DFT results

formula  symmetry  system  theory  thickness for an optical density of 3 at 193 nm [nm]  film's refractive index n at 193 nm  film's extinction coefficient k at 193 nm
Bi5Ir2O12 (bismuth iridium oxide)  C2/m, monoclinic  gap: HSE06  r²SCAN, with independent particles  67  2.36  1.55
Bi5Cu4S10 (bismuth copper sulfide)  C2/m, monoclinic  gap: HSE06  r²SCAN, with independent particles  57  1.55  1.91